First-principles data

boron antimonide (BSb) in F-43m by r2SCAN => volume of the conventional unit cell 144.3 Å³, number of formula units Z 4
Ti2Ni3Si4 in P-3m1 by PET-OMat-S (machine-learned potential) => unit cell volume 128.6 Å³, number of atoms in the cell 9
BaO in P42/mnm by r2SCAN => conventional cell volume (Z = 4) 215.8 Å³
Ta5AlSb2 in I4/mcm by PBEsol => unit-cell volume (Z = 4) 570.9 Å³, volume per atom 17.84 Å³